At the SevenNet-0+D3(BJ) (machine-learned potential) level, La4Te3SeCl4 [Fmm2] (remark: doubtful: the cell and its end members may not have kept one structure) shows an energy of mixing from LaSeCl and LaTeCl in the Pmmn structure of 15.07 meV/atom.
At the HSE06 with spin–orbit coupling level, RuBi4I2 [I4/m] shows a undoped Seebeck coefficient (600 K) of -479 μV/K and a undoped Seebeck coefficient (900 K) of -375 μV/K.
According to DFT-r2SCAN, Ag2ZnAl [P2/m] has an interband ε2 (0.5 eV) of 40, an interband ε2 (0.75 eV) of 35, an interband ε2 (1 eV) of 32, an interband ε2 (1.25 eV) of 29, an interband ε2 (1.5 eV) of 26 and an interband ε2 (2 eV) of 20.
According to DFT-r2SCAN, La2IrPd [Amm2] has a states at the Fermi level per eV per atom of its element (La 5d) of 0.64, a states at the Fermi level per eV per atom of its element (La 4f) of 0.060, a states at the Fermi level per eV per atom of its element (Ir 5d) of 0.19 and a states at the Fermi level per eV per atom of its element (Pd 4d) of 0.067.
At the DFT-r2SCAN level, Sr2CdO2I2 [C2/m] (lattice parameters set to Sr2ZnO2I2 values) shows a computed band gap of 3.6 eV.
According to DFT-r2SCAN, Sc2Au2Ga [P4/mbm] has an interband ε2 (0.5 eV) of 54, an interband ε2 (0.75 eV) of 47, an interband ε2 (1 eV) of 43, an interband ε2 (1.25 eV) of 29, an interband ε2 (1.5 eV) of 22 and an interband ε2 (2 eV) of 18.
According to DFT-r2SCAN, LaZrF7 [P21] has an electronic permittivity of 2.21, an ionic permittivity of 5.87, a refractive index of 1.49, a birefringence of 0.009, a reflectance below the gap of 0.038 and an electronic polarisability of 10.8 Å³ per formula unit.
At the SevenNet-0 (machine-learned potential) level, YRuPO [P4/nmm] (-0.5% biaxial strain in the (001) plane) shows an energy relative to the unstrained cell of 0.751 meV/atom and a mean in-plane stress, positive in tension of -1.530 GPa.
According to DFT-r2SCAN, Sr2Cu(SeO3)2Cl2 [P21/c] has a shear modulus of 26.9 GPa, a Young's modulus of 69.3 GPa, a Poisson ratio of 0.29, a density of 4.42 g/cm³, a hydrostatic bulk modulus of 52.8 GPa and a universal anisotropy index of 0.83.
At the r2SCAN+rVV10 with HSE06 band edges level, interstitial Te in MgCd7Te8 [F-43m] shows a zero phonon line (electron capture at charge +1) of 1.37 eV, a relaxation energy (electron capture at charge +1) of 0.18 eV, a mean phonon energy (electron capture at charge +1) of 20 meV, a lower bound on the Huang Rhys factor (electron capture at charge +1) of 9.2, a classical barrier to nonradiative capture (electron capture at charge +1) of 1.98 eV and an emission peak if radiative (electron capture at charge +1) of 1.19 eV.
According to r2SCAN and r2SCAN+rVV10, calcium triflate [R-3] has a static dielectric constant of 4.
At the r2SCAN with spin–orbit coupling level, TaFe2Ru [F-43m] shows an orbital moments (spins along a, Ta) of -0.015 μB and an orbital moments (spins along a, Ru) of 0.019 μB.
According to rVV10, Mo3Se2S2Te2 [Cm] (under 1.5 GPa pressure) has a hole mass (harmonic mean over directions) of 0.944 m_e.
According to HSEsol, IrAgCu2Al4 [P3m1] has a computed band gap of 0.0 eV.
According to r2SCAN+rVV10, tetragonal CuGaTe2(110) with a chalcopyrite CuInTe2(110) overlayer has a valence offset (film less substrate) of -0.04 eV.
According to DFT-r2SCAN, CrCo2Ni9 [P4/mmm] has a formation energy of 0.0 eV per atom.